First-principles data

Within phonons alone in r2SCAN, at 300 K, NiTa$_2$As (P2$_1$/m) is found to have a mean free path of electrons at 300 K in r2SCAN of 4.6 nm.